Simulation summary

We ran G0W0@r2SCAN, before the exciton on the tin tungsten oxide SnWO4 (Pnna, no. 52) and found that its one-shot GW bandgap before subtracting the exciton binding energy is 2.71 eV. When LiLuScTaO6 (Pm) is calculated with G0W0@r2SCAN, before the exciton, the one-shot GW bandgap before subtracting the exciton binding energy is 6.34 eV.